With HSE06, we obtain for SrHfS3 (P21/m) a theoretical smallest direct band-gap energy Eg,dir of 2.05 eV, a theoretical band-gap energy (incl. SOC) of 1.84 eV and a theoretical direct band gap with SOC of 2.05 eV.
Calculations on RhCs2O3 (Cmcm) with HSE06 yield a theoretical smallest direct band-gap energy Eg,dir of 2.10 eV.
With HSE06, we obtain for ReSc6O12 (R-3) a theoretical smallest direct band-gap energy Eg,dir of 1.78 eV.
With HSE06, we obtain for BaSi7N10 (Pc) a theoretical smallest direct band-gap energy Eg,dir of 5.50 eV and a theoretical band-gap energy (incl. SOC) of 5.28 eV.